{"formula": "tetragonal Mg3Au4Al", "sg": "I4/mmm", "xc": "PBEsol", "cell volume (Z = 2) [Å³]": 270.2}
{"formula": "monoclinic NbMoTe4", "sg": "Cm", "xc": "rev-vdW-DF2", "unit-cell volume [Å³]": 308.5, "number of atoms in the cell": 12, "volume per atom [Å³]": 25.71}
{"formula": "tetragonal Sc2CrRh5B2", "sg": "P4/mbm", "xc": "PBE", "conventional cell volume [Å³]": 268.8, "number of atoms in the cell": 20}
{"formula": "rocksalt CaS", "sg": "Fm-3m", "xc": "PBE", "volume of the unit cell [Å³]": 186.2, "number of atoms in the cell": 8, "volume per atom [Å³]": 23.27}
{"formula": "AlInN2", "sg": "P4/mmm", "xc": "PBEsol", "unit cell volume [Å³]": 42.74, "number of formula units Z": 1, "volume per atom [Å³]": 10.69}
{"formula": "GeSe", "sg": "P-1", "xc": "LDA", "cell volume (Z = 2) [Å³]": 100.6}
{"formula": "orthorhombic Sr4V2O4(Se2O5)(SeO3)4", "sg": "Fdd2", "xc": "r²SCAN", "unit cell volume [Å³]": 3971, "number of atoms in the cell": 264}
{"formula": "hexagonal Zr3NiPd2Al3", "sg": "P-62m", "xc": "r²SCAN", "volume of the unit cell [Å³]": 153.7, "number of atoms in the cell": 9}
{"formula": "AuF3", "sg": "R-3c", "xc": "r²SCAN", "cell volume (hexagonal axes, Z = 6) [Å³]": 413.0, "volume per atom [Å³]": 17.21}
{"formula": "MoCr8", "sg": "I4/mmm", "xc": "PET-OMat-S (machine-learned potential)", "volume of the conventional unit cell (Z = 2) [Å³]": 217.7}
{"formula": "orthorhombic PdAg", "sg": "Pmmn", "xc": "HSE06", "unit-cell volume [Å³]": 64.87, "number of atoms in the cell": 4}
{"formula": "rhombohedral ordered Ga0.5Al0.5O", "sg": "R-3m", "xc": "r2SCAN+rVV10", "cell volume (hexagonal axes) [Å³]": 122.8, "number of atoms in the cell": 12, "volume per atom [Å³]": 10.23}
{"formula": "tetragonal CaZrIr2", "sg": "P4/mmm", "xc": "r²SCAN", "conventional cell volume [Å³]": 75.32, "number of atoms in the cell": 4}
{"formula": "Sn3Ge5", "sg": "P-43m", "xc": "PBEsol", "volume of the conventional unit cell [Å³]": 216.8, "number of formula units Z": 1}
{"formula": "trigonal WCo2", "sg": "P-3m1", "xc": "r²SCAN", "remark": "doubtful", "volume of the conventional unit cell (Z = 1) [Å³]": 37.85}
{"formula": "SrZn2As2", "sg": "P-3m1", "xc": "r2SCAN+rVV10", "unit cell volume [Å³]": 110.2, "number of formula units Z": 1}
{"formula": "orthorhombic LaGeS3", "sg": "Pna21", "xc": "r²SCAN", "volume of the unit cell (20 atoms) [Å³]": 459.2}
{"formula": "rhombohedral Sc4Rh3", "sg": "R-3m", "xc": "r²SCAN", "conventional cell volume (hexagonal axes) [Å³]": 390.4, "number of atoms in the cell": 21}
{"formula": "tetragonal MgIn2Se4", "sg": "P-42m", "xc": "PET-OMAD-S (machine-learned potential)", "cell volume [Å³]": 194.7, "number of formula units Z": 1, "volume per atom [Å³]": 27.82}
{"formula": "orthorhombic CsNa2TaSe2S2", "sg": "Fmm2", "xc": "PBEsol", "cell volume [Å³]": 948.1, "number of formula units Z": 4}
{"formula": "spinel CaY2S4", "xc": "r²SCAN", "volume of the conventional unit cell [Å³]": 1515, "number of formula units Z": 8}
{"formula": "zincblende SiGe", "xc": "PBEsol+SOC", "volume of the unit cell [Å³]": 171.9, "number of formula units Z": 4}
{"formula": "monoclinic ZrNbTi2Si4", "sg": "Pm", "xc": "r²SCAN", "volume of the conventional unit cell [Å³]": 125.2, "number of atoms in the cell": 8}
{"formula": "tetragonal LiGaS2", "sg": "I-42d", "xc": "HSE06", "unit-cell volume (16 atoms) [Å³]": 320.5}